Simulation summary

We ran r²SCAN+rVV10 on Ba6N3H2Cl in P-3m1 and found that its principal component of the electric field gradient at the hydrogen site is 0.033 ×10²¹ V/m², its asymmetry parameter of the electric field gradient at H is 0.00, its absolute value of the nuclear quadrupole coupling constant of hydrogen is 0.0023 MHz, its highest nuclear quadrupole resonance frequency of hydrogen is 0.0017 MHz, its principal component of the electric field gradient at the chlorine site is 1.46 ×10²¹ V/m² and its asymmetry parameter of the electric field gradient at Cl is 0.00.
When C28H32O4S2 in P-1 is calculated with r²SCAN+rVV10 shifted to the HSE06 gap, the long-wavelength refractive index is 1.97, the high-frequency relative permittivity is 3.88, the n at 589 nm is 1.87, the long-wavelength Δn is 0.729, the Δn at 589 nm is 0.530 and the direct optical absorption onset E_onset at 1 μm⁻¹ is 1.90 eV.
When AlSm3C in Pm-3m is calculated with r²SCAN, the mean Bader basin volume V_Bader of Sm is 21.7 Å³, the mean Bader basin volume V_Bader of Al is 43.3 Å³ and the mean Bader basin volume V_Bader of C is 17.7 Å³.
We ran r²SCAN+rVV10 on MoC(10-10) on a MgGeO3(110) substrate and found that its closest atomic contact across the interface is 1.50 Å and its potential step due to the interface dipole is 1.41 eV.
We ran r²SCAN+rVV10 on Ag2Nb2S5 in Pmc21 and found that its ρ_calc is 5.59 g/cc, its energy relative to the most stable decomposition products is 17 meV per atom and its cohesive energy (E_coh) is 4.77 eV/atom.
When carbon substituting for arsenic (CAs) in In2CdGeAs4 in I-42m (growth conditions most conducive to defect formation) is calculated with r²SCAN+rVV10 with HSE06 band edges, the charge-state 0 formation energy (EF at the VB maximum) is 3.07 eV and the charge-state -1 formation energy (EF at the VB maximum) is 3.09 eV.
We ran r²SCAN on Sc4SiTe3 in P2/c and found that its N(EF) including spin-orbit coupling is 0.46 per eV per atom.
We ran r²SCAN+rVV10, with independent particles on Cu7Bi8AgO8Se2S6 in Pm (gap: own, wavelength: 248, period: 100, width: 30, height: 150) and found that its index of refraction of the film at 248 nm is 2.82 and its 248 nm k value of the film is 1.68.
When La4Sb2AsSe in P2/m is calculated with r²SCAN+rVV10, the mean net atomic charge of La from Bader analysis is 1.61 e, the mean net atomic charge of Sb from Bader analysis is -1.63 e, the mean net atomic charge of As from Bader analysis is -1.75 e and the mean net atomic charge of Se from Bader analysis is -1.42 e.
When FrIF2 in R-3m is calculated with r²SCAN, the electron effective mass in the ab plane is 1.0 m₀ and the electron effective mass along c is 0.66 m₀.
When the (100) surface of Rb2NaHgF6 in I4/m (9.2 Å film) is calculated with HSE06, the calculated Eg is 0.0 eV.
When LuHCl in R-3m is calculated with r²SCAN, the temperature coefficient of resistance (TCR) at room temperature is 0.37 % per K, the specific electrical resistance at 77 K is 17 μΩ·cm, the electrical resistivity ρ at room temperature of a 8 nm wire oriented along the most favourable of the three axes is 110 μΩ·cm, the current-weighted carrier mean free path ℓ (300 K) is 11 nm, the Drude momentum relaxation time at room temperature is 22 fs and the electronic part of the thermal conductivity at room temperature derived from the electrical resistivity via the W–F law is 7.8 W/(m K).
We ran optB88-vdW on Ag2BiF8 in C2/m and found that its density of states within about 0.4 eV of the Fermi energy is 0.389 states/eV per atom.
We ran r²SCAN on Zn2Ru2CaB in P4/mmm and found that its bulk modulus K is 121 GPa.
When MgTe(10-10) on a Zr3GeO8(001) substrate is calculated with r²SCAN+rVV10, the work per unit area to separate the interface into two free surfaces is 0.626 J/m^2, the closest atomic contact across the interface is 2.03 Å and the potential step due to the interface dipole is 0.823 eV.
When KSn4S8 in C2/m is calculated with HSE06, the calculated Eg^dir is 1.00 eV.
We ran HSE06 on SnSc2Sb in R-3m and found that its θD from the mean sound velocity is 238.8 K.
We ran r²SCAN + spin-orbit coupling on Ag3AsO4 in R3c (remark: The undoped crystal's own electrons and holes change the coefficient by 10 μV/K or more up to 10¹⁸ per cm³ at 300 K, up to 10²⁰ at 600 K and up to 10²⁰ at 900 K, and the second set's often at heavier doping and lower temperature too. Those values, of which some even have their sign reversed, hang on the gap, and on giving electrons and holes the same relaxation time. r2SCAN usually makes a gap too narrow. HSE06 gives these bands a gap of 1.40 eV) and found that its undoped a-axis Seebeck coefficient at room temperature is -383 μV/K, its undoped a-axis Seebeck coefficient at 600 K is -241 μV/K, its undoped a-axis Seebeck coefficient at 900 K is -195 μV/K, its undoped c-axis Seebeck coefficient at room temperature is -462 μV/K, its undoped c-axis Seebeck coefficient at 600 K is -267 μV/K and its undoped c-axis Seebeck coefficient at 900 K is -204 μV/K.
We ran HSE03 on δ-WN in P-6m2 (+4.5% [0001]/[1-100] shear strain) and found that its density of states within about 0.2 eV of the Fermi energy is 0.462 states/eV per atom, its ⟨vF⟩ is 7.580 10⁵ m/s, its strain energy is 8.754 meV per atom and its shearing stress (τ) is 5.908 GPa.
We ran r²SCAN+rVV10 on BiGaSe in P3m1 and found that its principal component of the electric field gradient at the bismuth site is -50.2 ×10²¹ V/m², its asymmetry parameter of the electric field gradient at Bi is 0.00, its absolute value of the nuclear quadrupole coupling constant of bismuth is 512 MHz, its highest nuclear quadrupole resonance frequency of bismuth is 85.3 MHz, its principal component of the electric field gradient at the gallium site is -6.63 ×10²¹ V/m² and its asymmetry parameter of the electric field gradient at Ga is 0.00.
When SnMnAgS4 in Imma is calculated with r²SCAN shifted to the HSE06 gap, the calculated offset of the absorption onset above the band gap is 0.14 eV, the α_direct at λ = 589 nm is 22 per μm and the theoretical maximum power conversion efficiency of a 0.5 μm thick solar cell from direct absorption is 21.1 %.
We ran r²SCAN+rVV10 on Pt3La4Te in Cmcm and found that its bulk modulus K is 77 GPa.
When CaCu5-type Fe5Y(10-10) surface in P6/mmm (terminated by Fe over 2 Fe and, on the other side, terminated by YFe over Fe) is calculated with r²SCAN, the mean surface energy γ is 1.89 J/m^2 and the isotropic part of the mean tensile surface stress is 1.1 N/m.
When CoGe2(110) on a ZnSiAs2(101) substrate is calculated with r²SCAN+rVV10, the closest atomic contact across the interface is 2.25 Å.
We ran HSE06 on Sc2K2As2O in I4/mmm and found that its calculated Eg is 0.6 eV.
We ran r²SCAN on Au4Mg2CaSr in R-3m and found that its width of the photon-energy range with hyperbolic dispersion is 0.00 eV and its average interband contribution to Im(ε) in the 800–2500 nm range is 22.
We ran GGA-PBEsol on LiBS2 in I-42d and found that its hole effective mass (harmonic mean over directions) is 0.475 m₀, its shear modulus (VRH average) is 37.45 GPa, its VRH-averaged elastic modulus E is 95.91 GPa, its second-order elastic constant C11 is 137.5 GPa and its second-order elastic constant C12 is 32.52 GPa.
When the titanium–magnesium complex (TiAl–MgAl) in α-Al2O3 in R-3c is calculated with r²SCAN, the trap level Et − Ev (0/-1) is 4.09 eV and the trap level Et − Ev (-1/-2) is 6.10 eV.
When a-Fe51Co34Ta15 (at.%) is calculated with r²SCAN (remark: a learned potential made the glass; some cells are partly ordered), the harmonic vibrational heat capacity per unit mass at 100 K is 0.189 J/(g K), the harmonic vibrational heat capacity per unit mass at 150 K is 0.249 J/(g K), the harmonic vibrational heat capacity per unit mass at 200 K is 0.279 J/(g K), the harmonic vibrational heat capacity per unit mass at 250 K is 0.295 J/(g K), the harmonic vibrational heat capacity per unit mass at room temperature is 0.304 J/(g K) and the harmonic vibrational heat capacity per unit mass at 400 K is 0.314 J/(g K).
When Rb2Nb5O8 in P4/mmm is calculated with r²SCAN, the ΔHf is -2.4 eV/atom.
We ran r²SCAN on YMnRu in Imma and found that its shear modulus is 34.0 GPa, its elastic modulus (E) is 92.7 GPa, its Poisson ratio is 0.36, its ρ_calc is 7.50 g/cc, its bulk modulus (K) is 111 GPa and its A^U is 0.70.
When MgSiS3 in P21/m is calculated with r²SCAN+rVV10, the effective hole mass parallel to b is 0.45 m₀ and the hole effective mass at 3 degrees from the crystallographic a direction is 11 m₀.